Compound	Symmetry	Method	Formation energy from the elements [eV atom⁻¹]
Cd2ScSbO6	R3, No. 146	HSE06	-1.91
Cr2S2Cl	Pnma, No. 62	r2SCAN	-1.08
Au5InSn6	C2/m, No. 12	SevenNet-l3i5 (machine-learned potential)	-0.15
Rb2SiBrF5	I4mm, No. 107	r²SCAN+rVV10	-3.08